crystal	symmetry	method	result
BiV5O10	P1	r2SCAN+U	magnetic moment 7.00 μB per formula unit
NiPt	C2/m	DFT (PBE)	net moment per formula unit 1.11 μB
MgHfRh2	Fm-3m	DFT (PBEsol)	net magnetic moment per f.u. 0.00 Bohr magnetons
NiTa2F12	P-1	r2SCAN meta-GGA	total magnetic moment 2.00 μB per formula unit